Calculated properties

Cu<sub>3</sub>Al (100) (Pmmn) on NdZn (111) (Pm-3m) | r2SCAN+rVV10 | interface separation energy 2.48 J/m^2 | minimum atom–atom distance between film and substrate 2.45 Å | contact potential 1.16 eV
Ca<sub>3</sub>WO<sub>6</sub> (10-1) (P2<sub>1</sub>/c) on BaSnO<sub>3</sub> (110) (Pm-3m) | r2SCAN+rVV10 | interface separation energy 2.75 J/m^2 | minimum atom–atom distance between film and substrate 1.98 Å | dipole potential step across the interface -0.351 eV
MgAu (110) (Pm-3m) on W (100) (Im-3m), coincidence cell 4 | r2SCAN+rVV10 | interface separation energy 3.10 J/m^2 | minimum atom–atom distance between film and substrate 2.66 Å | contact potential 0.0379 eV
Fm-3m Au(100) on Fm-3m ErSb(100) | r2SCAN+rVV10 | interface separation energy 1.81 J/m^2 | minimum atom–atom distance between film and substrate 2.66 Å | contact potential 1.02 eV
I4/mcm Co2B(110) on P63/mmc Tl(0001) | r2SCAN+rVV10 | interface separation energy 2.20 J/m^2 | minimum atom–atom distance between film and substrate 2.70 Å | contact potential 1.47 eV
P4/mmm FePt(001) on Fd-3m HfMo2(100), fit 2 | r2SCAN+rVV10 | interface separation energy 4.64 J/m^2 | minimum atom–atom distance between film and substrate 2.43 Å | contact potential 0.884 eV
CsICl<sub>2</sub> (01-12) (R-3m) on Ba<sub>3</sub>Nb<sub>2</sub>O<sub>8</sub> (01-12) (R-3m), coincidence cell 3 | r2SCAN+rVV10 | interface separation energy 0.382 J/m^2 | minimum atom–atom distance between film and substrate 2.88 Å | dipole potential step across the interface 0.566 eV
NaF (100) (Fm-3m) on SiC<sub>2</sub>N<sub>4</sub> (100) (Pn-3m), coincidence cell 2 | r2SCAN+rVV10 | interface separation energy 0.0502 J/m^2 | minimum atom–atom distance between film and substrate 2.57 Å | dipole potential step across the interface 0.439 eV
Cmc21 Ge2ON2(100) on Pn-3m Cu2O(111) | r2SCAN+rVV10 | interface separation energy 2.10 J/m^2 | minimum atom–atom distance between film and substrate 1.81 Å | dipole potential step across the interface 3.26 eV
Pm-3m LaPd3(110) on I4/mcm BaTe2(101) | r2SCAN+rVV10 (remark: this method failed a lab check: work of separation) | interface separation energy 2.06 J/m^2
Zr<sub>3</sub>Ge (110) (P4<sub>2</sub>/n) on CaZnF<sub>4</sub> (001) (I4<sub>1</sub>/a) | r2SCAN+rVV10 (remark: this method failed a lab check: work of separation) | interface separation energy 2.19 J/m^2
CaWO<sub>4</sub> (001) (I4<sub>1</sub>/a) on LaAlO<sub>3</sub> (100) (Pm-3m) | r2SCAN+rVV10 | interface separation energy 1.86 J/m^2 | minimum atom–atom distance between film and substrate 1.82 Å | dipole potential step across the interface 0.345 eV
F-43m ZnS(110) on P21/m HfSe3(001) | r2SCAN+rVV10 | interface separation energy 0.33 J/m^2 | minimum atom–atom distance between film and substrate 3.07 Å | dipole potential step across the interface 0.73 eV
MoC (11-20) (P-6m2) on Co (111) (Fm-3m) | r2SCAN+rVV10 | interface separation energy 4.22 J/m^2 | minimum atom–atom distance between film and substrate 1.97 Å | contact potential -0.90 eV
BP (110) (F-43m) on NdRhO<sub>3</sub> (100) (Pnma) | r2SCAN+rVV10 | interface separation energy 3.27 J/m^2 | minimum atom–atom distance between film and substrate 1.42 Å | dipole potential step across the interface 1.17 eV
P41212 Ti5Si4(001) on Fm-3m NaI(100) | r2SCAN+rVV10 (remark: this method failed a lab check: work of separation) | interface separation energy 0.823 J/m^2